Simulation summary

Calculations on CaAg2MnBr6 (space group R-3) with r2SCAN+U+rVV10 yield an energy separation to the next valence band of the same spin of 0.00 eV.
With HSE, we obtain for Ba2Sr2Sb3 (space group C2/m) a calculated Eg of 1.2 eV.
With HSE, we obtain for BaMgWF7 (space group P2_1/c) a calculated Eg of 4.0 eV.
With r²SCAN, we obtain for the (103) facet of Ag3Ga2AlSe6 (space group I-4) (3 Ag termination above 3 Se, 3 Ag, 3 Se and GaAl2 and, on the other side, 3 Se termination above 3 Ga) a mean surface excess energy per unit area of 0.36 J/m² and a mean direction-averaged surface stress (tensile positive) of 0.0 N/m.